According to r²SCAN+rVV10, SrBi2Se4 (R-3m) has a ΔE_hull of 37 meV per atom, an E_coh of 3.51 eV per atom, a density of 6.60 g/cc and a heat of formation with spin-orbit effects included of -0.886 eV per atom.
According to r²SCAN+U, InNiLa2O6 (P21/c) has a ΔE_hull of 52 meV per atom and a density of 7.08 g/cc.
At the r²SCAN+rVV10 level, NaTl2InBr4 (P2/m) shows a ΔE_hull of 53 meV per atom, an E_coh of 2.86 eV per atom, a density of 5.40 g/cc and a heat of formation with spin-orbit effects included of -1.014 eV per atom.
According to r²SCAN, ZnLu2O4 (C2/m) has a ΔE_hull of 79 meV per atom, an E_coh of 6.22 eV per atom and a density of 8.57 g/cc.
At the r²SCAN+rVV10 level, C3H7NO7Zn (P212121) shows a ΔE_hull of 222 meV per atom, an E_coh of 4.35 eV per atom and a density of 2.09 g/cc.
At the r²SCAN level, MoY2O6 (P42/mnm) shows a ΔE_hull of 127 meV per atom, an E_coh of 6.52 eV per atom and a density of 5.06 g/cc.
At the r²SCAN level, RhK2Rb2O4 (C2/m) shows a ΔE_hull of 0.0 meV per atom, an E_coh of 3.52 eV per atom and a density of 3.84 g/cc.
According to r²SCAN+U+rVV10, TiSrCs2Cl6 (Fm-3m) has a ΔE_hull of 11 meV per atom and a density of 3.32 g/cc.
At the r²SCAN+U level, Fe4Cs7F15 (P21/c) shows a ΔE_hull of 9 meV per atom and a density of 4.65 g/cc.
Experimentally, La3LiSiS7 (P63) has a density of 4.218 g/cm³ (hexagonal, calculated from lattice parameters). At the r²SCAN level, La3LiSiS7 (P63) shows a ΔE_hull of 0.0 meV per atom, an E_coh of 5.26 eV per atom and a density of 4.15 g/cc.
According to r²SCAN, Zn2FrHP2O8 (Cmce) has a ΔE_hull of 0.0 meV per atom, a density of 4.35 g/cc and a heat of formation with spin-orbit effects included of -2.136 eV per atom.
According to r²SCAN, CoCaN3 (C2/m) has a ΔE_hull of 29 meV per atom, an E_coh of 4.64 eV per atom and a density of 3.18 g/cc.
At the r²SCAN level, Ta2SrBa3O9 (P63/mmc) shows a ΔE_hull of 15 meV per atom, an E_coh of 6.55 eV per atom, a density of 6.70 g/cc and a heat of formation with spin-orbit effects included of -3.259 eV per atom.
Experiment gives GeO2 (phase not stated) a cohesive energy of 5.01 eV per atom (heats of formation). Experiment gives GeO2 (rutile, P42/mnm) a density of 6.2777 g/cm³ (298 K, X-ray density). At the r²SCAN level, germania (GeO2) (I4/m) shows a ΔE_hull of 67 meV per atom, an E_coh of 4.94 eV per atom and a density of 5.10 g/cc.
At the r²SCAN+rVV10 level, C8H10Li4O13 (C2221) shows a ΔE_hull of 118 meV per atom, an E_coh of 4.84 eV per atom and a density of 1.81 g/cc.
At the r²SCAN+rVV10 level, TiLi2Rb2S4 (P42/mcm) shows a ΔE_hull of 0.0 meV per atom, an E_coh of 4.05 eV per atom and a density of 2.69 g/cc.